formula & symmetry & system & method & remark & result \\
\hline
Tl$_{2}$InI$_{3}$ & Immm, orthorhombic & - & r²SCAN+rVV10 & - & electron occupation of the 5p subshell per iodine atom 5.2; normalized first moment of the occupied I 5p projected density of states about the VBM -2.32 eV \\
ScTe3 & Cmcm & - & r²SCAN+D4 & - & average volume per atom 28.1 A^3/atom \\
LiZrNiGa & F$\bar{4}$3m, cubic & - & r2SCAN & - & Pugh's ductility index (B/G) 1.52; longitudinal wave speed c$_{L}$ 5.89 km/s; sound velocity v$_{T}$ (shear mode) 3.49 km/s; average speed of sound 3.87 km/s; Θ$_{D}$ 477 K; amorphous limit of the lattice thermal conductivity 1.2 W m⁻¹ K⁻¹ \\
SrCa$_{2}$O$_{3}$ & P$\bar{3}$m1, trigonal & at 4 GPa & PBEsol & without LO-TO splitting & top zone-centre optical mode 511 cm-1 \\
HoP$_{5}$ & P2$_{1}$/m, monoclinic & - & r2SCAN & 4f levels left out & energy above the hull (EAH) 0.0 meV per atom; crystallographic density D$_{x}$ 4.39 g/cm³ \\
BaMgGe & P4/nmm, tetragonal & holes & r²SCAN with spin–orbit coupling & The undoped crystal's own electrons and holes change the coefficient by 10 μV/K or more up to 10²⁰ per cm³ at 300 K, up to 10²⁰ at 600 K and up to 10²¹ at 900 K, and the second set's often at heavier doping and lower temperature too. Those values hang on the overlap, and on giving electrons and holes the same relaxation time. r2SCAN can close a real gap. HSE06 gives these bands no gap & max. power factor/τ (T = 300 K) 2.4 ×10¹⁰ W/(m K² s); max. power factor/τ (T = 600 K) 7.1 ×10¹⁰ W/(m K² s); max. power factor/τ (T = 900 K) 12 ×10¹⁰ W/(m K² s) \\
Mg$_{3}$InSn & P2$_{1}$/m, monoclinic & - & r2SCAN & - & plasma energy ħω_p 5.86 eV; rms band velocity at the Fermi level 9.17 ×10⁵ m/s; ρλ 14.2 ×10⁻¹⁶ Ω m²; plasma frequency along the direction where it is lowest 4.52 eV; largest intraband plasma frequency 6.50 eV; best-axis ρλ 11.7 ×10⁻¹⁶ Ω m² \\
K$_{2}$AgP$_{4}$O$_{12}$ & Cc, monoclinic & - & r2SCAN & - & magnetic polarization J 0.042 T \\
L12 TiPd$_{3}$ & - & -2% biaxial strain in the (001) plane & MEAM (force field) & - & frequency of the lowest Γ-point optical mode (negative values denote imaginary frequencies) 128.7 cm-1 \\
UGe2 & Cmmm & - & r2SCAN & - & stiffness matrix element C$_{11}$ 171 GPa; stiffness matrix element C$_{12}$ 54.8 GPa; stiffness matrix element C$_{13}$ 59.4 GPa; stiffness matrix element C$_{22}$ 94.0 GPa; stiffness matrix element C$_{23}$ 57.1 GPa; stiffness matrix element C$_{33}$ 153 GPa \\
HfZrSn & Pnma & (100) surface, 11.7 Å film & optB88-vdW & doubtful: it includes the strain energy of another functional's geometry & specific surface energy 1.68 J m-2 \\
ZrPd$_{12}$Bi$_{3}$ & P4/mmm, tetragonal & - & r2SCAN & - & Fermi-level DOS including spin-orbit effects 0.65 per eV per atom \\
Gd$_{15}$MgTi$_{15}$SiO$_{48}$ & P1, triclinic & - & r²SCAN+U & - & formation energy -3.50 eV per atom \\
Sc$_{3}$Mg$_{12}$Zr & P4/mmm, tetragonal & - & r2SCAN & - & hyperbolic bandwidth 0.00 eV; average interband ε₂ between 800 and 2500 nm 33 \\
CoCuSn$_{4}$ & P4/mmm, tetragonal & - & MACE-MPA-0 (machine-learned potential) & - & frequency of the lowest Γ-point optical mode (negative values denote imaginary frequencies) 53.85 cm-1 \\
InGaSSe2 & - & sheet, two layers, parallel, Se over In & LDA & - & theoretical band gap E$_{g}$ 0.00 eV \\
ordered Cs$_{1.5}$Li$_{0.5}$PuS$_{3}$ & C2/m, monoclinic & - & r²SCAN+rVV10 & - & minimum Pu–S interatomic distance 2.70 angstrom; minimum Li–S interatomic distance 2.81 angstrom; minimum Cs–S interatomic distance 3.42 angstrom \\
BiCmBr$_{6}$ & C2, monoclinic & - & r²SCAN+rVV10 & - & energy above the hull (EAH) 26 meV per atom; atomisation energy per atom 3.36 eV per atom; crystallographic density D$_{x}$ 5.45 g/cm³; M$_{tot}$ 7 μB per formula unit; formation energy E$_{f}$ calculated with spin–orbit coupling (SOC) -1.351 eV per atom \\
ZrRuGa & P-62m & - & r2SCAN & metallic, and in good metals electrons carry most of the heat & carrier thermal conductivity LσT at 300 K calculated with PBEsol 10 W m⁻¹ K⁻¹; Pugh's ductility index (B/G) 1.81; longitudinal wave speed c$_{L}$ 5.96 km/s; sound velocity v$_{T}$ (shear mode) 3.36 km/s; average speed of sound 3.73 km/s; Θ$_{D}$ 437 K; amorphous limit of the lattice thermal conductivity 1.1 W m⁻¹ K⁻¹ \\
Lu5GaS9 & P-1 & Ga on S's site, site 2i at 0.35 0.68 0.28 & r²SCAN with HSE06 band edges & - & zero-phonon line for electron capture in charge state +2 1.45 eV; reorganization energy for electron capture by the q = +2 defect 0.53 eV; mean phonon energy ħω for electron capture at q = +2 26 meV; lower bound on the Huang–Rhys factor S for electron capture in charge state +2 20.7; classical ΔE$_{b}$ for nonradiative electron capture at charge +2 0.40 eV; E$_{em}$ (radiative e⁻ capture, initial charge +2) 0.92 eV \\
NiRh2Ir2 & Immm & - & r2SCAN & - & distance between nearest iridium atoms 2.56 angstrom; minimum Ni–Rh interatomic distance 2.62 angstrom \\
NaPtIn$_{5}$ & P4/mmm, tetragonal & - & r2SCAN & - & electron occupation of the 5d subshell per platinum atom 9.0; barycentre of the filled part of the Pt 5d band referenced to the Fermi energy -3.66 eV; electron occupation of the 5s subshell per indium atom 1.2; barycentre of the filled part of the In 5s band referenced to the Fermi energy -5.46 eV; electron occupation of the 5p subshell per indium atom 2.0; barycentre of the filled part of the In 5p band referenced to the Fermi energy -3.39 eV \\
W$_{3}$B$_{2}$ & P4/mbm, tetragonal & - & HSE06 & - & theoretical band gap E$_{g}$ 0.00 eV \\
ThZnGe$_{2}$ & I4/mmm, tetragonal & - & r2SCAN & - & ε″ (interband, 3 eV) 27; ε″ (interband, 5 eV) 10 \\
La$_{2}$PdAl$_{10}$ & I4/mmm, tetragonal & - & r2SCAN & - & maximum ρλ over the transport axes 66.1 ×10⁻¹⁶ Ω m² \\
MnH2Cl6 & C2/c & - & HSE06 & - & theoretical band gap E$_{g}$ 1.70 eV \\
monoclinic SrNb$_{2}$O$_{6}$ & - & point defect Cl$_{\mathrm{O}}$, site 4e at 0.25 0.14 0.37 & r²SCAN with HSE06 band edges & further charges may be stable & zero-phonon line (ZPL) for hole capture at q = 0 4.09 eV; relaxation energy E$_{rel}$ (hole capture, initial charge 0) 0.54 eV; average phonon energy for hole capture in charge state 0 79 meV; lower limit on the Huang–Rhys factor for hole capture by a center of charge 0 6.8; crossing-point barrier for nonradiative multiphonon hole capture by the center in charge state 0 5.86 eV; emission peak energy for radiative hole capture in charge state 0 3.55 eV \\
Nb$_{5}$Se$_{4}$ & I4/m, tetragonal & +1.5% uniaxial strain along [100], other dimensions held & r2SCAN & - & density of states within about 0.2 eV of the Fermi energy 0.507 states/eV per atom; elastic strain energy 2.268 meV per atom; longitudinal stress in uniaxial tension (+) or compression (−) 2.568 GPa \\
TiBi$_{2}$ & Fddd, orthorhombic & - & r2SCAN & - & bulk modulus K 78 GPa \\
BaGd$_{2}$PtO$_{5}$ & P4/mbm, tetragonal & at 600 K & r2SCAN & - & cubic anharmonicity of the forces at classical thermal amplitudes as a percentage of the harmonic term 22; percent of heat-carrying phonon scattering due to four-phonon processes 16; wave-like tunneling share of κ$_{L}$ in percent 33 \\
Ti6InAl & P-6m2 & - & r2SCAN & - & magnetic polarization J 0.003 T; spin polarization at E$_{F}$ -1 % \\
ordered Mg$_{0.25}$Zn$_{0.25}$Cd$_{0.5}$O & Pmmm, orthorhombic & - & AM05 & doubtful: the cell and its end members may not have kept one structure & excess enthalpy over a mechanical mixture of Pmmm MgCd$_{3}$O$_{4}$ and Pmmm MgZn$_{3}$O$_{4}$ 84.10 meV per atom \\